Simulation summary

crystal	space group	theory	total magnetic moment per atom [Bohr magnetons per atom]
monoclinic CsC<sub>8</sub>P	C2/m	r2SCAN meta-GGA	0.00